DFT results

Q: What does r2SCAN+rVV10 give for stannite Ag2CdSnSe4?
A: The energy separation ΔE to the next valence band is 0.00 eV.